Calculated properties

[GGA-PBEsol] ErTaOs₂ intermetallic (space group P4/mmm, #123): unit cell volume (4 atoms) = 68.40 Å³
[r2SCANh] AgAl₆GaIn₈O₂₄ (space group P6̄m2, #187): unit cell volume = 443.2 Å³, number of formula units Z = 1